PS2 (C2/m) | DFT-LDA | unit-cell volume: 210.1 Å³ | number of atoms in the cell: 12
CdZn<sub>2</sub>MgS<sub>2</sub>Se<sub>2</sub> (No. 6) | DFT (PBEsol) | unit-cell volume: 183.5 Å³ | number of formula units Z: 1